Computed values

VIr on GaN(10-10) was studied in DFT (r2SCAN), where its interface energy equals 1.69 J/m².
Within hybrid DFT (HSE06), KAcS2 [Fd-3m, cubic] is found to have a theoretical band gap of 3.56 eV.
Conduction-band electrons in AgCu2PS4 [I-42m, tetragonal] was studied in HSE06+SOC, where its highest power factor over relaxation time (300 K) equals 9.1 ×10¹⁰ W/(m K² s), its highest power factor over relaxation time (600 K) equals 30 ×10¹⁰ W/(m K² s) and its highest power factor over relaxation time (900 K) equals 50 ×10¹⁰ W/(m K² s).
Sr3LaCu4O8 [Pmc21] was studied in r²SCAN+U, where its electrons per atom (filled shells, La 5d) equals 1.2, its band centre from the valence band top (filled shells, La 5d) equals -3.22 eV, its electrons per atom (filled shells, La 4f) equals 0.2, its band centre from the valence band top (filled shells, La 4f) equals -2.26 eV, its electrons per atom (filled shells, Cu 3d) equals 9.3 and its band centre from the valence band top (filled shells, Cu 3d) equals -3.56 eV.
LiBaAlF6 [P2_1/c, monoclinic] was studied in DFT (r2SCAN), where its shear modulus equals 23.8 GPa, its Young's modulus equals 60.2 GPa, its Poisson ratio equals 0.26, its density equals 4.12 g/cm³, its hydrostatic bulk modulus equals 33.2 GPa and its universal anisotropy index equals 2.2.
Within DFT (r2SCAN), I on the S site (next to 1 Hg and 3 Mg) in MgHgZn2S4 [R3m, rhombohedral] (site fraction 1/16) is found to have a lattice constant a of 3.968 Å, a lattice constant c of 40.05 Å, a mean distance from the doped site to its 4 nearest neighbours of 2.921 Å and a change in volume per atom of 4.146 %.
Sc2NiIr [P4/mmm, tetragonal] was studied in DFT (r2SCAN), where its resistivity times mean free path along worst axis equals 14.4 ×10⁻¹⁶ Ω m².
Pd5Cu4Al [P4/mmm, tetragonal] was studied in DFT (r2SCAN), where its volume equals 13.3 Å³ per atom.
Th4GeAsSe2 [P2/m, monoclinic] was studied in r²SCAN+rVV10, where its quadrupole coupling size (As) equals 9.45 MHz and its highest NQR line (As) equals 5.00 MHz.
Within DFT (r2SCAN), V6PtAu [Pm-3, cubic] is found to have a volume of 14.2 Å³ per atom.
Y2NiMnO6 [P21/c] was studied in Boltzmann equation in r²SCAN+U, where its share of the lattice thermal conductivity that is tunnelling between modes in r2SCAN+U at 300 K equals 5.61 % and its mean width of the phonons, as a share of their frequency, in r2SCAN+U at 300 K equals 1.6 %.
C on the As site in In2AsP [P-4m2, tetragonal] was studied in hybrid DFT (HSE06), where its transition level above valence band (0/-1) equals 0.02 eV and its transition level below conduction band (0/-1) equals 0.86 eV.
Within hybrid DFT (HSE06), CdCoPuO6 [P-31c, trigonal] is found to have a sizes of the largest moments within atomic spheres (Pu) of 1.37 μB and a sizes of the largest moments within atomic spheres (O) of 0.10 μB.
Ba2AuScO4 [P4/mmm, tetragonal] was studied in DFT (r2SCAN), where its mean Bader basin volume (Ba) equals 24.4 Å³, its mean Bader basin volume (Au) equals 31.1 Å³, its mean Bader basin volume (Sc) equals 8.1 Å³ and its mean Bader basin volume (O) equals 13.5 Å³.
Within r²SCAN+rVV10, Ca4LaY3Se8 [R-3m] is found to have an energy of formation of -2.19 eV per atom.
Sc6Ge5 [Ibam, orthorhombic] was studied in DFT (r2SCAN), where its interband ε2 (3 eV) equals 13 and its interband ε2 (5 eV) equals 10.